{"compound": "orthorhombic CaZn2GaGe", "space_group": "Imm2, no. 44", "method": "r²SCAN", "electric field gradient Vzz at Ca [×10²¹ V/m²]": 1.09, "η of the EFG at Ca": 0.13, "absolute value of the nuclear quadrupole coupling constant of calcium [MHz]": 1.07, "position of the highest-frequency peak in the calcium NQR spectrum [MHz]": 0.229, "electric field gradient Vzz at Ga [×10²¹ V/m²]": -4.34, "η of the EFG at Ga": 0.94}
{"compound": "triclinic NaTlP2O7", "space_group": "P-1, no. 2", "method": "r²SCAN", "electric field gradient Vzz at Na [×10²¹ V/m²]": 1.38, "η of the EFG at Na": 0.13, "absolute value of the nuclear quadrupole coupling constant of sodium [MHz]": 3.47, "position of the highest-frequency peak in the sodium NQR spectrum [MHz]": 1.74, "electric field gradient Vzz at Tl [×10²¹ V/m²]": -11.3, "η of the EFG at Tl": 0.55}
{"compound": "monoclinic La6RuTe5", "space_group": "C2/m, no. 12", "method": "r2SCAN+rVV10", "electric field gradient Vzz at Ru [×10²¹ V/m²]": -0.66, "η of the EFG at Ru": 0.50, "absolute value of the nuclear quadrupole coupling constant of ruthenium [MHz]": 7.30, "position of the highest-frequency peak in the ruthenium NQR spectrum [MHz]": 2.10}
{"compound": "monoclinic Rb2Y2PaS6", "space_group": "C2/m, no. 12", "method": "r2SCAN+rVV10", "electric field gradient Vzz at Rb [×10²¹ V/m²]": -5.37, "η of the EFG at Rb": 0.06, "absolute value of the nuclear quadrupole coupling constant of rubidium [MHz]": 17.3, "position of the highest-frequency peak in the rubidium NQR spectrum [MHz]": 8.67, "electric field gradient Vzz at Y [×10²¹ V/m²]": 2.56, "η of the EFG at Y": 0.14}
{"compound": "B20 RhGe", "space_group": "P213", "method": "r²SCAN", "electric field gradient Vzz at Rh [×10²¹ V/m²]": 2.16, "η of the EFG at Rh": 0.00, "electric field gradient Vzz at Ge [×10²¹ V/m²]": -12.2, "η of the EFG at Ge": 0.00, "absolute value of the nuclear quadrupole coupling constant of germanium [MHz]": 57.7, "position of the highest-frequency peak in the germanium NQR spectrum [MHz]": 9.62}
{"compound": "hexagonal Sc3NiPd2Sn3", "space_group": "P-62m, no. 189", "method": "r²SCAN", "electric field gradient Vzz at Sc [×10²¹ V/m²]": -1.28, "η of the EFG at Sc": 0.55, "absolute value of the nuclear quadrupole coupling constant of scandium [MHz]": 6.83, "position of the highest-frequency peak in the scandium NQR spectrum [MHz]": 1.42, "electric field gradient Vzz at Ni [×10²¹ V/m²]": 3.25, "η of the EFG at Ni": 0.00}
{"compound": "monoclinic CuSeS", "space_group": "P2/m, no. 10", "method": "r²SCAN", "electric field gradient Vzz at Se [×10²¹ V/m²]": 38.0, "η of the EFG at Se": 0.15, "electric field gradient Vzz at S [×10²¹ V/m²]": 18.6, "η of the EFG at S": 0.09, "absolute value of the nuclear quadrupole coupling constant of sulfur [MHz]": 31.2, "position of the highest-frequency peak in the sulfur NQR spectrum [MHz]": 15.6}
{"compound": "MnInAlTe4", "space_group": "I-4", "method": "r2SCAN+rVV10", "electric field gradient Vzz at Te [×10²¹ V/m²]": -27.4, "η of the EFG at Te": 0.71}
{"compound": "tetragonal LaMnNiC2", "space_group": "I-4m2, no. 119", "method": "r²SCAN", "electric field gradient Vzz at La [×10²¹ V/m²]": -18.0, "η of the EFG at La": 0.00, "absolute value of the nuclear quadrupole coupling constant of lanthanum [MHz]": 89.5, "position of the highest-frequency peak in the lanthanum NQR spectrum [MHz]": 19.2, "electric field gradient Vzz at Mn [×10²¹ V/m²]": 1.71, "η of the EFG at Mn": 0.00}
{"compound": "TiTa2Nb5", "space_group": "I4/mmm", "method": "r²SCAN", "electric field gradient Vzz at Ti [×10²¹ V/m²]": -0.11, "η of the EFG at Ti": 0.00, "absolute value of the nuclear quadrupole coupling constant of titanium [MHz]": 0.657, "position of the highest-frequency peak in the titanium NQR spectrum [MHz]": 0.141, "electric field gradient Vzz at Ta [×10²¹ V/m²]": 1.02, "η of the EFG at Ta": 0.00}
{"compound": "tetragonal CaZn2GaSi", "space_group": "I-4m2, no. 119", "method": "r²SCAN", "electric field gradient Vzz at Ca [×10²¹ V/m²]": 1.38, "η of the EFG at Ca": 0.00, "absolute value of the nuclear quadrupole coupling constant of calcium [MHz]": 1.36, "position of the highest-frequency peak in the calcium NQR spectrum [MHz]": 0.292, "electric field gradient Vzz at Zn [×10²¹ V/m²]": -4.95, "η of the EFG at Zn": 0.01}
{"compound": "monoclinic Ag2GaSn", "space_group": "P2_1/m, no. 11", "method": "r²SCAN", "electric field gradient Vzz at Sn [×10²¹ V/m²]": -8.95, "η of the EFG at Sn": 0.14}
{"compound": "tetragonal Pd4Ag3Sn", "space_group": "I4/mmm, no. 139", "method": "r²SCAN", "electric field gradient Vzz at Pd [×10²¹ V/m²]": 4.17, "η of the EFG at Pd": 0.48, "absolute value of the nuclear quadrupole coupling constant of palladium [MHz]": 66.5, "position of the highest-frequency peak in the palladium NQR spectrum [MHz]": 19.2, "electric field gradient Vzz at Sn [×10²¹ V/m²]": 2.91, "η of the EFG at Sn": 0.00}
{"compound": "RbK2Cu2Cl6", "space_group": "C2/m", "method": "r2SCAN+U+rVV10", "electric field gradient Vzz at Rb [×10²¹ V/m²]": -3.04, "η of the EFG at Rb": 0.77, "absolute value of the nuclear quadrupole coupling constant of rubidium [MHz]": 9.80, "position of the highest-frequency peak in the rubidium NQR spectrum [MHz]": 5.37, "electric field gradient Vzz at K [×10²¹ V/m²]": -0.53, "η of the EFG at K": 0.51}
{"compound": "tetragonal Sr2InO3F", "space_group": "P4/nmm, no. 129", "method": "r²SCAN", "electric field gradient Vzz at In [×10²¹ V/m²]": 9.33, "η of the EFG at In": 0.00, "absolute value of the nuclear quadrupole coupling constant of indium [MHz]": 174, "position of the highest-frequency peak in the indium NQR spectrum [MHz]": 29.0, "electric field gradient Vzz at F [×10²¹ V/m²]": -0.134, "η of the EFG at F": 0.00}
{"compound": "orthorhombic Ba3TeO4Br2", "space_group": "Amm2, no. 38", "method": "r2SCAN+rVV10", "electric field gradient Vzz at Te [×10²¹ V/m²]": -40.1, "η of the EFG at Te": 0.00, "electric field gradient Vzz at O [×10²¹ V/m²]": 9.90, "η of the EFG at O": 0.45, "absolute value of the nuclear quadrupole coupling constant of oxygen [MHz]": 6.13, "position of the highest-frequency peak in the oxygen NQR spectrum [MHz]": 1.77}
{"compound": "monoclinic Cu5Au5Zn2", "space_group": "C2/m, no. 12", "method": "r²SCAN", "electric field gradient Vzz at Zn [×10²¹ V/m²]": 1.12, "η of the EFG at Zn": 0.22, "absolute value of the nuclear quadrupole coupling constant of zinc [MHz]": 3.31, "position of the highest-frequency peak in the zinc NQR spectrum [MHz]": 0.982}
{"compound": "Yb2RhRuO6", "space_group": "C2/m", "method": "r²SCAN", "electric field gradient Vzz at Rh [×10²¹ V/m²]": 1.59, "η of the EFG at Rh": 0.63, "electric field gradient Vzz at Ru [×10²¹ V/m²]": 10.0, "η of the EFG at Ru": 0.35, "absolute value of the nuclear quadrupole coupling constant of ruthenium [MHz]": 112, "position of the highest-frequency peak in the ruthenium NQR spectrum [MHz]": 32.7}
{"compound": "tetragonal Ti2NbPd", "space_group": "P4/mmm, no. 123", "method": "r²SCAN", "electric field gradient Vzz at Ti [×10²¹ V/m²]": 1.65, "η of the EFG at Ti": 0.00, "absolute value of the nuclear quadrupole coupling constant of titanium [MHz]": 9.85, "position of the highest-frequency peak in the titanium NQR spectrum [MHz]": 2.11, "electric field gradient Vzz at Nb [×10²¹ V/m²]": -7.40, "η of the EFG at Nb": 0.00}
{"compound": "monoclinic La4RhPtBr2", "space_group": "P2/m, no. 10", "method": "r2SCAN+rVV10", "electric field gradient Vzz at Rh [×10²¹ V/m²]": -6.31, "η of the EFG at Rh": 0.84}
{"compound": "cubic NaLi8NSe3", "space_group": "Pm-3m, no. 221", "method": "r²SCAN", "electric field gradient Vzz at Na [×10²¹ V/m²]": 0.00, "electric field gradient Vzz at Li [×10²¹ V/m²]": -0.29, "η of the EFG at Li": 0.00, "absolute value of the nuclear quadrupole coupling constant of lithium [MHz]": 0.276, "position of the highest-frequency peak in the lithium NQR spectrum [MHz]": 0.138, "electric field gradient Vzz at N [×10²¹ V/m²]": 0.00}
{"compound": "hexagonal Cs3Fe2F9", "space_group": "P6_3/mmc, no. 194", "method": "r2SCAN+U", "electric field gradient Vzz at Fe [×10²¹ V/m²]": 2.32, "η of the EFG at Fe": 0.00}
{"compound": "cubic Na4FeCl6F", "space_group": "F-43m, no. 216", "method": "r2SCAN+U+rVV10", "electric field gradient Vzz at Cl [×10²¹ V/m²]": 11.8, "η of the EFG at Cl": 0.36, "absolute value of the nuclear quadrupole coupling constant of chlorine [MHz]": 23.4, "position of the highest-frequency peak in the chlorine NQR spectrum [MHz]": 11.9, "electric field gradient Vzz at F [×10²¹ V/m²]": 0.00}
{"compound": "Ca2Ir2Sn3", "space_group": "C2/m", "method": "r²SCAN", "electric field gradient Vzz at Ca [×10²¹ V/m²]": -3.50, "η of the EFG at Ca": 0.36, "absolute value of the nuclear quadrupole coupling constant of calcium [MHz]": 3.45, "position of the highest-frequency peak in the calcium NQR spectrum [MHz]": 0.730}
{"compound": "Sc2Mn3Co", "space_group": "C2/m", "method": "r²SCAN", "electric field gradient Vzz at Sc [×10²¹ V/m²]": -1.22, "η of the EFG at Sc": 0.76, "absolute value of the nuclear quadrupole coupling constant of scandium [MHz]": 6.51, "position of the highest-frequency peak in the scandium NQR spectrum [MHz]": 1.31, "electric field gradient Vzz at Co [×10²¹ V/m²]": -2.34, "η of the EFG at Co": 0.24}
{"compound": "PdSnTe", "space_group": "Pbca", "method": "r²SCAN", "electric field gradient Vzz at Pd [×10²¹ V/m²]": -1.51, "η of the EFG at Pd": 0.71, "absolute value of the nuclear quadrupole coupling constant of palladium [MHz]": 24.1, "position of the highest-frequency peak in the palladium NQR spectrum [MHz]": 6.69, "electric field gradient Vzz at Sn [×10²¹ V/m²]": 13.3, "η of the EFG at Sn": 0.99}
{"compound": "rhombohedral Sc4Ni2Pd", "space_group": "R-3m, no. 166", "method": "r²SCAN", "electric field gradient Vzz at Ni [×10²¹ V/m²]": 0.45, "η of the EFG at Ni": 0.00, "absolute value of the nuclear quadrupole coupling constant of nickel [MHz]": 1.78, "position of the highest-frequency peak in the nickel NQR spectrum [MHz]": 0.890, "electric field gradient Vzz at Pd [×10²¹ V/m²]": -0.39, "η of the EFG at Pd": 0.00}
{"compound": "tetragonal Ag2ZnGaS4", "space_group": "I-4, no. 82", "method": "r²SCAN", "electric field gradient Vzz at Zn [×10²¹ V/m²]": -0.31, "η of the EFG at Zn": 0.00, "absolute value of the nuclear quadrupole coupling constant of zinc [MHz]": 0.910, "position of the highest-frequency peak in the zinc NQR spectrum [MHz]": 0.273, "electric field gradient Vzz at Ga [×10²¹ V/m²]": 0.17, "η of the EFG at Ga": 0.00}
{"compound": "Tl2MgSn2S6", "space_group": "C2/m", "method": "r2SCAN+rVV10", "electric field gradient Vzz at Sn [×10²¹ V/m²]": 1.79, "η of the EFG at Sn": 0.31}
{"compound": "orthorhombic Sc3ZnC", "space_group": "Imma, no. 74", "method": "r²SCAN", "electric field gradient Vzz at Zn [×10²¹ V/m²]": -2.54, "η of the EFG at Zn": 0.19, "absolute value of the nuclear quadrupole coupling constant of zinc [MHz]": 7.48, "position of the highest-frequency peak in the zinc NQR spectrum [MHz]": 2.23, "electric field gradient Vzz at C [×10²¹ V/m²]": -0.11, "η of the EFG at C": 0.48}
{"compound": "La2Pd3ZnSb4", "space_group": "P-4m2", "method": "r²SCAN", "electric field gradient Vzz at La [×10²¹ V/m²]": 4.18, "η of the EFG at La": 0.42, "absolute value of the nuclear quadrupole coupling constant of lanthanum [MHz]": 20.8, "position of the highest-frequency peak in the lanthanum NQR spectrum [MHz]": 4.38, "electric field gradient Vzz at Zn [×10²¹ V/m²]": -2.25, "η of the EFG at Zn": 0.00}
{"compound": "Sr2MnO3Br", "space_group": "P4/nmm", "method": "r2SCAN+U+rVV10", "electric field gradient Vzz at Mn [×10²¹ V/m²]": -3.87, "η of the EFG at Mn": 0.00, "absolute value of the nuclear quadrupole coupling constant of manganese [MHz]": 30.9, "position of the highest-frequency peak in the manganese NQR spectrum [MHz]": 9.27, "electric field gradient Vzz at Br [×10²¹ V/m²]": 2.04, "η of the EFG at Br": 0.00}